PET-OMat-S (machine-learned potential) predicts that AuCu3-type Pb$_{3}$U (remark: not the ground state) has a unit cell volume (Z = 1) of 114.6 Å³.
PET-OMat-S+D3(BJ) (machine-learned potential) predicts that monoclinic Br$_{2}$Cl$_{2}$KNa$_{2}$Tl (P2/m, no. 10) has a unit cell volume of 229.2 Å³ and a number of formula units Z of 1.
r²SCAN gives monoclinic N$_{5}$OTi$_{6}$ (C2/m, no. 12) a unit cell volume of 229.2 Å³ and a number of atoms in the cell of 24.
PET-OMAD-S (machine-learned potential) predicts that AuCu3-type In$_{3}$Y has a unit cell volume of 95.01 Å³, a number of formula units Z of 1 and a volume per atom of 23.75 Å³.
r²SCAN predicts that tetragonal Ge$_{2}$W$_{3}$ (I4/mmm, no. 139) has a unit cell volume (Z = 6) of 459.3 Å³.
HSE12s gives monoclinic S$_{2}$Sc$_{5}$Se$_{2}$Si (C2/m, no. 12) a unit cell volume (Z = 2) of 383.2 Å³ and a volume per atom of 19.16 Å³.
PET-OMAD-S (machine-learned potential) predicts that NaIrSSe (R3m) has a unit cell volume (hexagonal axes, 12 atoms) of 229.2 Å³ and a volume per atom of 19.10 Å³.
r²SCAN predicts that cubic BiHo (Fm$\bar{3}$m, no. 225) has a unit cell volume (8 atoms) of 247.0 Å³ and a volume per atom of 30.88 Å³.
r²SCAN gives TaCuGa2 (P4/mmm) a unit cell volume of 58.23 Å³ and a number of atoms in the cell of 4.
GGA-PBE gives In2AlSb3 (P-3m1) a unit cell volume of 164.1 Å³ and a number of formula units Z of 1.
GGA-PBEsol predicts that cubic BaO$_{3}$Sn has a unit cell volume (5 atoms) of 73.53 Å³.
PET-OMat-S (machine-learned potential) gives orthorhombic CoFeNi$_{2}$ (Pmma, no. 51) a unit cell volume of 87.80 Å³, a number of atoms in the cell of 8 and a volume per atom of 10.98 Å³.
vdW-DF3-opt2 gives monoclinic ClO$_{3}$P (P2$_{1}$, no. 4) a unit cell volume of 154.2 Å³ and a number of atoms in the cell of 10.
HSE06+D3 gives orthorhombic BrNO (Pnma, no. 62) a unit cell volume of 279.8 Å³, a number of atoms in the cell of 12 and a volume per atom of 23.32 Å³.
r2SCAN+D4 predicts that rhombohedral Cl$_{7}$GaSe (R3m, no. 160) has a unit cell volume (hexagonal axes, Z = 3) of 829.7 Å³.
r²SCAN predicts that monoclinic Gd$_{5}$Mo$_{2}$O$_{12}$ (C2/m, no. 12) has a unit cell volume of 519.5 Å³ and a number of atoms in the cell of 38.
optB86b-vdW gives rhombohedral KTa$_{3}$Te$_{6}$ (R$\bar{3}$, no. 148) a unit cell volume (hexagonal axes) of 962.1 Å³, a number of atoms in the cell of 30 and a volume per atom of 32.07 Å³.
GGA-PBEsol gives tetragonal LaMg (P4/nmm, no. 129) a unit cell volume of 115.9 Å³ and a number of formula units Z of 2.
GGA-PBE predicts that tetragonal Au$_{6}$MoPt$_{6}$W$_{3}$ (I4mm, no. 107) has a unit cell volume of 529.1 Å³ and a number of atoms in the cell of 32.
r²SCAN gives tetragonal TaV$_{5}$W$_{2}$ (I4/mmm, no. 139) a unit cell volume of 231.6 Å³ and a number of atoms in the cell of 16.
SevenNet-0 (machine-learned potential) gives α-quartz SiO2 (P3121) a unit cell volume of 120.4 Å³ and a number of formula units Z of 3.
GGA-PBEsol predicts that rhombohedral KLiO$_{6}$Ta$_{2}$ (R3, no. 146) has a unit cell volume (hexagonal axes) of 369.4 Å³, a number of formula units Z of 3 and a volume per atom of 12.31 Å³.
r²SCAN predicts that orthorhombic InS (Pnnm, no. 58) has a unit cell volume of 199.8 Å³ and a number of formula units Z of 4.
r2SCAN+D3(BJ) gives WMoS2Se2 (Cm) a unit cell volume of 461.7 Å³ and a number of atoms in the cell of 24.
GGA-PBE predicts that HfNbO8Ta2 (No. 44) has a unit cell volume (Z = 2) of 293.0 Å³ and a volume per atom of 12.21 Å³.
DFT-LDA predicts that tetragonal CaHf$_{2}$Ir$_{2}$ (I4/mmm, no. 139) has a unit cell volume (10 atoms) of 208.5 Å³.
r²SCAN gives trigonal AlO$_{3}$Y (P3m1, no. 156) a unit cell volume (Z = 1) of 60.99 Å³.
r2SCAN+rVV10 gives tetragonal CuGeLaSe$_{4}$ (I$\bar{4}$, no. 82) a unit cell volume (14 atoms) of 349.9 Å³.
r²SCAN predicts that orthorhombic Cu$_{3}$MnPt$_{2}$ (Fddd, no. 70) has a unit cell volume of 639.8 Å³ and a number of atoms in the cell of 48.
r2SCAN+rVV10 gives trigonal Ga$_{2}$PSb (P3m1, no. 156) a unit cell volume of 192.9 Å³, a number of formula units Z of 2 and a volume per atom of 24.12 Å³.
HSE06+D3(BJ) gives tetragonal S$_{2}$V$_{3}$ (I4/mmm, no. 139) (remark: doubtful: it relaxed to a cell whose proportions differ from the given one's by over 8%) a unit cell volume (10 atoms) of 127.2 Å³.
r²SCAN gives Al2SbAsS6Se2 (P1) a unit cell volume of 316.3 Å³ and a number of formula units Z of 1.